Computed values

VIr3(110) [Pm-3m]/PbSe(110) [Fm-3m] interface | r²SCAN+rVV10 | smallest cross-interface atomic separation: 2.48 angstrom
Cmcm CaTi2O4(001) on I-42m Cu2CdSiTe4(110) | r²SCAN+rVV10 | smallest cross-interface atomic separation: 1.85 angstrom | interface dipole: -1.44 eV
P4/mmm MnAl(001) on Fd-3m CoAl2O4(100) | r²SCAN+rVV10 | smallest cross-interface atomic separation: 1.78 angstrom | interface dipole: -0.735 eV
LaS(100) [Fm-3m]/Y2SiO5(10-1) [C2/c] interface | r²SCAN+rVV10 | smallest cross-interface atomic separation: 2.45 angstrom | interface dipole: -0.79 eV
Sm(0001) [P6_3/mmc]/AlNbO4(001) [C2/m] interface | r²SCAN+rVV10 | smallest cross-interface atomic separation: 2.34 angstrom | interface dipole: -0.21 eV
HfW2(100) [Fd-3m]/ZnSiAs2(100) [I-42d] interface | r²SCAN+rVV10 | smallest cross-interface atomic separation: 2.54 angstrom | interface dipole: -1.07 eV
Pt3Te4(0001) [R-3m]/SrZnO2(001) [Pnma] interface | r²SCAN+rVV10 | smallest cross-interface atomic separation: 2.95 angstrom | interface dipole: 0.19 eV
P-62m TaN(10-10) on Cm ScAl3N4(010) [wurtzite (11-20)] | r²SCAN+rVV10 | smallest cross-interface atomic separation: 1.91 angstrom | interface dipole: 1.15 eV